YRu2P2(103) surface (#139), outermost layer Ru, subsurface P
functional: DFT-r2SCAN
work function φ: 3.97 eV

CoNi2Ga3 (P4/mmm), (110) surface, 8.0 Å film
functional: DFT-r2SCAN
work function φ: 4.84 eV

CaAuGa (Pnma), (101) surface
functional: DFT-r2SCAN
work function φ: 2.96 eV

AuCu4(110) surface (#87), film 12.4 angstroms in thickness
functional: r2SCAN+SOC
work function φ: 4.31 eV